Simulation summary

cesium hydrogen sulfide (space group I4/m, #87), (110) surface plane, outermost layer H, subsurface Cs<sub>2</sub>S<sub>2</sub>, from the bulk band edges
functional: r2SCAN+rVV10
surface electron affinity (EA): 0.7 eV

CaLaAl<sub>3</sub>O<sub>7</sub> (space group Cmm2, #35), (100) surface plane, outermost layer a half-occupied layer of O, subsurface La<sub>2</sub>Al<sub>2</sub>O<sub>4</sub>, from the bulk band edges
functional: HSE06
surface electron affinity (EA): 1.2 eV

LiFeAl2O6 (space group C2/m), (010) surface, 16.8 Å film
functional: HISS
remark: not the ground state
surface electron affinity (EA): 4.9 eV

Ca<sub>2</sub>NbN<sub>3</sub> (space group C2/c, #15), (11-1) surface plane, outermost layer a half-occupied layer of Ca<sub>2</sub>N<sub>2</sub>, subsurface CaNb, from the bulk band edges
functional: r²SCAN
surface electron affinity (EA): 1.6 eV